Calculations on rhombohedral KS₂Tb (R-3m) with r2SCAN and r2SCAN+rVV10 yield a static relative permittivity of 11.2.

With r2SCAN and r2SCAN+rVV10, we obtain for monoclinic AsBaSe₃ (P2₁/c) a static relative permittivity of 10.2.

With r2SCANh, we obtain for tetragonal AlNOZn (I4₁md) a static relative permittivity of 27.5.

Calculations on monoclinic SSe₂TeZn₄ (Cm) with PBEsol (remark: doubtful) yield a static relative permittivity of 10.6.

With r2SCAN, we obtain for hexagonal BaCCaF₂O₃ (P6₃/mmc) a static relative permittivity of 15.9.

With r2SCAN and r2SCAN+rVV10, we obtain for monoclinic zinc hexathiohypodiphosphate (Zn₂P₂S₆) (C2/m) a static relative permittivity of 13.4.

With r2SCANh, we obtain for cubic lead(II) metasilicate (PbSiO₃) (Pm-3m) a static relative permittivity of 94.7.

Calculations on triclinic F₈OW₂ (P1) with r2SCAN+U+rVV10 and HSE06 yield a static relative permittivity of 6.6.

Calculations on hexagonal lithium cadmium borate with r2SCAN yield a static relative permittivity of 7.2.

With r2SCAN and r2SCAN+rVV10, we obtain for hexagonal CsS₂Tb (P6₃/mmc) a static relative permittivity of 11.5.

Calculations on tetragonal MgSSeZn (P-4m2) ((001)-plane biaxial strain: +3%) with r2SCAN+D4 yield a static relative permittivity of 8.0.

Calculations on Sc2Ti2O7 (C2/m) with r2SCAN yield a static relative permittivity of 15.1.

Calculations on AgZnAsO4 (I-4) with PBEsol yield a static relative permittivity of 8.6.

Measurements on CdGeP2 (I-42d) find a static permittivity of 12.02 (chalcopyrite). Calculations on chalcopyrite CdGeP2 (I-42d) with r2SCAN yield a static relative permittivity of 13.2.

Calculations on orthorhombic AsLi₄Na₂Sb (Pmm2) with PBEsol (remark: doubtful) yield a static relative permittivity of 15.1.

Calculations on trigonal Ca₃Cu₂Mg₂Sb₄ (P-3m1) with r2SCAN and r2SCAN+rVV10 yield a static relative permittivity of 18.0.